Simulation summary

crystal & symmetry & case & theory & remark & result & experimental value \\
\hline
TcNiSi$_{2}$ & P4/mmm & - & r2SCAN & - & calculated density 7.34 g/cm3; formation energy with respect to competing phases 89 meV/atom; atomisation energy per atom 5.52 eV/atom; total DOS at the Fermi energy 0.35 per eV per atom & - \\
C$_{24}$H$_{22}$CuN$_{4}$O$_{10}$S$_{2}$ & P-1 & - & HSE06 & - & theoretical VBM–CBM gap 3.3 eV & - \\
Na$_{2}$CuNiF$_{6}$ & P2$_{1}$/c & - & r²SCAN+U & - & formation energy relative to the convex hull 10 meV/atom; calculated density 4.09 g/cm3 & - \\
HfMoIr$_{6}$ & P4/mmm & - & r2SCAN & - & nearest-neighbour spacing d(Ir–Ir) 2.68 Å; distance between the nearest molybdenum and iridium atoms 2.72 Å; distance between the nearest hafnium and iridium atoms 2.76 Å & - \\
rhombohedral Ni$_{3}$C & - & 300 K & r2SCAN & - & cubic anharmonic force as a percentage of the harmonic force at classical thermal displacements 20; % of heat-carrying phonon scattering from 4ph processes 15; percentage of κ$_{lat}$ carried by phonon coherences 5 & - \\
monoclinic MoTe$_{2}$ (001) deposited on cubic CdSe (110) & - & - & r²SCAN+rVV10 with HSE06 band edges & this method failed a lab check: a barrier's change between two metals on one substrate & electron Schottky barrier 0.20 eV; hole Schottky barrier 1.19 eV & - \\
C$_{14}$H$_{24}$O$_{2}$ & P2$_{1}$ & - & r²SCAN+rVV10 & - & effective mass of electrons 40.00 m₀ & - \\
AlBP$_{2}$ & R3m & under 6 GPa & PBEsol+D3(BJ) & - & theoretical VBM–CBM gap 0.0 eV & - \\
Lu2H2ClI3 & P3m1 & - & LDA & - & E$_{form}$ -1.6 eV/atom & - \\
Ca2MgAs2 & Cmc21 & - & HSE06 + SOC & - & intrinsic Seebeck coefficient along the a axis at 900 K -831 uV/K & - \\
CaAu$_{6}$Zn & P4/mmm & - & r2SCAN & metallic, and in good metals electrons carry most of the heat & Pugh's ductility index (B/G) 6.22; longitudinal sound velocity 3.12 km/s; shear wave velocity 1.13 km/s; v$_{m}$ 1.29 km/s; Debye temperature 141 K; minimum phonon thermal conductivity 0.41 W/(m·K) & - \\
In$_{2}$V$_{2}$O$_{7}$ & Cm & - & r²SCAN+U & - & G-modulus 46.8 GPa; Young's modulus E 126 GPa; Poisson ratio 0.34; calculated density 5.02 g/cm3; bulk modulus 132 GPa; universal anisotropy index A^U 0.51 & - \\
Ca2Sb2S5 & P21/c & - & HSE06, with r²SCAN's spin-orbit correction & - & theoretical absorber energy bandgap (E$_{g}$) in the photodiode 2.08 eV & - \\
Y$_{2}$ZnPtO$_{6}$ & P2$_{1}$/c & - & r2SCAN & - & ⟨q$_{Bader}$⟩(Y) 2.25 e; ⟨q$_{Bader}$⟩(Zn) 1.37 e; ⟨q$_{Bader}$⟩(Pt) 1.51 e; ⟨q$_{Bader}$⟩(O) -1.23 e & - \\
MgSc$_{2}$SiO$_{6}$ & R-3 & - & SevenNet-0 (machine-learned potential) & - & C$_{44}$ 76.17 GPa; Voigt-Reuss-Hill Poisson ratio ν$_{VRH}$ 0.274; longitudinal wave velocity of the polycrystalline aggregate 8.507 km/s; polycrystalline transverse sound velocity 4.746 km/s; Debye characteristic temperature from elastic data 724.8 K & - \\
Sc$_{4}$GaSbN & Cmcm & - & r2SCAN & - & plasma frequency 1.72 eV; rms Fermi velocity ⟨v_F²⟩^(1/2) 2.02 ×10⁵ m/s; ρλ 35.4 ×10⁻¹⁶ Ω m²; min. plasma freq. 1.62 eV; max. plasma freq. 1.83 eV; best-axis ρλ 30.1 ×10⁻¹⁶ Ω m² & - \\
Al(111) on HfO2(001) (tetragonal zirconia structure) & - & - & r²SCAN+rVV10 with HSE06 band edges & - & electron Schottky barrier 1.40 eV & Al on HfO2: Schottky barrier for electrons = 2.3 eV (film, Al/HfO2/SiO2/Si stack, internal photoemission) \\
Mg$_{2}$ScNbO$_{6}$ & Fm-3m & - & BEEF-vdW & doubtful & hole conductivity effective mass (directional harmonic mean) 1.656 m₀ & - \\
In$_{2}$S$_{2}$Te & Immm & - & r2SCAN & - & E$_{form}$ -0.5 eV/atom & - \\
Ba$_{4}$SrAu$_{2}$O$_{8}$ & I4/mmm & - & r2SCAN & - & high-frequency dielectric constant 4.45; ε$_{ion}$ 17.8; refractive index 2.11; optical birefringence 0.152; sub-bandgap reflectance 0.127; α$_{el}$ 32.7 Å³ per formula unit & - \\
Mg$_{2}$CdZnO$_{4}$ & I-42m & magnesium vacancy & r²SCAN with HSE06 band edges & - & unpaired electron number in the q = +2 state 2; unpaired electron number in the q = -1 state 1; unpaired electron number in the q = -2 state 0.00 & - \\
Fe7Co & Pmmm & - & r2SCAN & - & G-modulus 76.1 GPa; Young's modulus E 200 GPa; Poisson ratio 0.32; calculated density 8.05 g/cm3; universal anisotropy index A^U 0.99 & - \\
Cs$_{2}$TcBr$_{6}$ & Fm-3m & - & r2SCAN & - & DOS near E$_{F}$ (about ±0.2 eV) 1.525 states/eV per atom & - \\
Ir$_{3}$Si$_{4}$ & Pnma & 600 K & r2SCAN & - & cubic anharmonic force as a percentage of the harmonic force at classical thermal displacements 20; % of heat-carrying phonon scattering from 4ph processes 8; percentage of κ$_{lat}$ carried by phonon coherences 9 & - \\
Na$_{2}$Li$_{2}$PaS$_{4}$ & C2/m & - & r2SCAN & - & volume 22 Å3/atom & - \\
MnFe$_{2}$PdNi$_{2}$ & P4mm & - & r2SCAN & - & E$_{form}$ -0.1 eV/atom & - \\
Ga$_{2}$Sc$_{3}$N$_{5}$ & C2/m & - & PBEsol & - & lowest zone-centre optic mode frequency (negative when imaginary) 91.36 cm-1; one-third of the trace of the high-frequency dielectric tensor 9.783; mean long-wavelength refractive index 3.128 & - \\
CrPt9Zn2 & P4/mmm & - & r2SCAN & - & distance between the nearest chromium and platinum atoms 2.73 Å; nearest-neighbour spacing d(Pt–Pt) 2.73 Å; distance between the nearest platinum and zinc atoms 2.73 Å & - \\
ZrSnTe & P4/nmm & - & PBEsol + SOC & - & room-temperature resistivity 36 micro-ohm cm & - \\
Y2MoSiO8 & I-4 & - & r2SCAN & - & powder d$_{eff}$ 4.07 pm/V; largest second-harmonic generation d coefficient for all-parallel polarisations 5.56 pm/V; Miller's rule coefficient Δ 0.113 pm/V & - \\
glassy Ga$_{6}$Ge$_{29}$Te$_{65}$ & - & - & r²SCAN+D3 & a learned potential made the glass & form. energy 0.008 eV/atom & - \\
film of rhombohedral Al$_{2}$O$_{3}$ (01-12) on rhombohedral AlF$_{3}$ (01-12) & - & - & r²SCAN+rVV10 with HSE06 band edges & - & valence-band offset (film minus the substrate) 2.19 eV; conduction-band offset (film minus the substrate) -0.36 eV & - \\